According to DFT-HSE06, lutetium oxychloride in R-3m has a net magnetization of 0.00 Bohr magnetons per atom. According to DFT-r2SCAN, Al2B in P-3m1 has a net magnetization of 0.00 Bohr magnetons per atom. According to DFT-r2SCAN, NaAuTe in P63/mmc has a net magnetization of 0.00 Bohr magnetons per atom. According to r2SCAN+U, BiMn2O6 in P-31m has a net magnetization of 0.00 Bohr magnetons per atom.